Simulation summary

| Compound | Symmetry | Method | Result |
|---|---|---|---|
| Sr$_{2}$SiSe$_{2}$S$_{2}$ | P2$_{1}$/m | r2SCAN and r2SCAN+rVV10 | electronic permittivity 4.84; ionic permittivity 10.8; refractive index 2.20; birefringence 0.033; reflectance below the gap 0.141; electronic polarisability 24.0 Å³ per formula unit |
| Ba$_{2}$SrMoO$_{6}$ | I4/m | HSE06 | electronic permittivity 4.14; refractive index 2.03; birefringence 0.019; reflectance below the gap 0.116; electronic polarisability 19.2 Å³ per formula unit |